When WMo3N4 (P-3m1, trigonal) is calculated with LDA, the unit-cell volume is 77.68 Å³ and the number of formula units Z is 1.
We ran r2SCAN on LaZn2GeO (Cmcm, orthorhombic) and found that its unit cell volume (Z = 4) is 342.7 Å³ and its volume per atom is 17.14 Å³.
When Si5C3 (R3m, rhombohedral) is calculated with Tersoff (force field), the volume of the unit cell (hexagonal axes) is 290.0 Å³ and the number of formula units Z is 3.
We ran MEAM (force field) on Mn2Fe (C2/c) and found that its unit cell volume (12 atoms) is 146.4 Å³.
When Cs2Bi4Se7 (P21/m) is calculated with r2SCAN, the volume of the conventional unit cell is 883.2 Å³ and the number of atoms in the cell is 26.
We ran PBE on Ti3Co3SiGe2 (P-6, hexagonal) and found that its conventional cell volume (Z = 1) is 121.9 Å³.
When WSO6 (P4mm, tetragonal) is calculated with LDA+U (remark: doubtful: it relaxed to a cell whose proportions differ from the given one's by over 8%), the unit cell volume is 92.43 Å³ and the number of atoms in the cell is 8.
When SnGe (Cmc21, orthorhombic) is calculated with PBEsol, the conventional cell volume (8 atoms) is 217.0 Å³ and the volume per atom is 27.12 Å³.